Simulation summary

Calculations on PdPtF<sub>5</sub> [C2/c, No. 15] with r²SCAN yield a mean Bader basin volume V<sub>Bader</sub> of Pd of 14.2 Å3, a mean Bader basin volume V<sub>Bader</sub> of Pt of 15.0 Å3 and a mean Bader basin volume V<sub>Bader</sub> of F of 13.7 Å3.
Calculations on CsCl-type ScCo with r²SCAN yield a mean Bader basin volume V<sub>Bader</sub> of Sc of 10.7 Å3 and a mean Bader basin volume V<sub>Bader</sub> of Co of 20.2 Å3.
Calculations on Fr<sub>4</sub>InSbCl<sub>12</sub> [P4/mmm, No. 123] with r²SCAN+rVV10 yield a mean Bader basin volume V<sub>Bader</sub> of Fr of 39.9 Å3, a mean Bader basin volume V<sub>Bader</sub> of In of 13.5 Å3, a mean Bader basin volume V<sub>Bader</sub> of Sb of 12.2 Å3 and a mean Bader basin volume V<sub>Bader</sub> of Cl of 31.6 Å3.
With r²SCAN, we obtain for LiSmS<sub>2</sub> [R-3m, No. 166] a mean Bader basin volume V<sub>Bader</sub> of Li of 4.0 Å3, a mean Bader basin volume V<sub>Bader</sub> of Sm of 17.4 Å3 and a mean Bader basin volume V<sub>Bader</sub> of S of 32.2 Å3.